First-principles data

cubic lutetium dihydride, under 2 GPa by r²SCAN -> electron-phonon coupling strength λ 0.326, electronic mean free path at T = 300 K 10.38 nm